First-principles data

r2SCAN predicts that CsBa2PuO5 in Immm, #71 has an electron mass (along c) of 16 m_e, an electron mass (along b) of 21 m_e and an electron mass (along a) of 34 m_e.
r²SCAN+rVV10 gives Ca2Ga2Se2S3 in P-3m1, #164 an electron mass (in the ab plane) of 0.14 m_e and an electron mass (along c) of 0.60 m_e.
r2SCAN predicts that Na2AgPdF6 in P1 has an electron mass (at 4° from [10−1]) of 1.2 m_e, an electron mass (at 4° from b) of 2.8 m_e and an electron mass (at 4° from [1−11]) of 34 m_e.
r²SCAN+rVV10 predicts that TlLaIn2Cl6 in R3 has an electron mass (in the ab plane) of 2.1 m_e and an electron mass (along c) of 1.7 m_e.
r2SCAN predicts that DySCl in P2_1/c, #14 has an electron mass (at 8° from c) of 0.68 m_e, an electron mass (at 8° from the normal to the bc plane) of 1.7 m_e and an electron mass (along b) of 3.7 m_e.
r2SCAN predicts that CsK2LaV2O8 in P2_1/m, #11 has an electron mass (along b) of 12 m_e and an electron mass (normal to the ab plane) of 14 m_e.
r2SCAN gives Nb4Pt5Ge5 in I-4, #82 an electron mass (in the ab plane) of 0.76 m_e and an electron mass (along c) of 0.30 m_e.
r2SCAN predicts that AgBF4 in Cmcm, #63 has an electron mass (along b) of 0.62 m_e, an electron mass (along a) of 0.66 m_e and an electron mass (along c) of 0.66 m_e.